DFT results

DFT (r2SCAN) run on Sn2Ge9Si in P3m1 finished: a-axis length = 4.109 angstrom, c lattice constant = 20.16 angstrom, theoretical density = 5.179 g/cm^3, mean distance to the closest neighbouring atom = 2.472 angstrom
DFT (r2SCAN) run on zinc-blende BeSe in F-43m, Si substituting for Be, 1 in 27 finished: a-axis length = 5.203 angstrom, ⟨d⟩ from the doped site to its 4 NNs = 2.549 angstrom, relative change in volume per atom = 2.380 %